First-principles data

At the r2SCAN shifted to the HSE06 gap level, Li2Nb2SeS3 (P3m1) shows a no(589 nm) of 4.99 and a refractive index along the c axis at 589 nm of 3.25.

According to r2SCAN shifted to the HSE06 gap, Li3US4 (P2/c) has a refractive index at 589 nm for light polarized at 5° to a of 2.51, a b-axis refractive index at 589 nm of 2.64 and an index of refraction at 589 nm almost perpendicular to the ab-plane of 2.68.

At the r2SCAN shifted to the HSE06 gap level, Rb2SrAs2O6 (C2/m) shows a b-axis refractive index at 589 nm of 1.72, a refractive index at 589 nm for light polarized at 7° to a of 1.73 and an index of refraction at 589 nm almost perpendicular to the ab-plane of 1.77.

At the r2SCAN+rVV10 shifted to the HSE06 gap level, C₁₄H₁₃Cl₂NO₄ (P-1, #2) shows a refractive index n for 589 nm light polarised at 38° to the c axis of 1.58, a refractive index at 589 nm for light polarized at 42° to a of 1.79 and a n(589 nm) at 28° from the b axis of 1.85.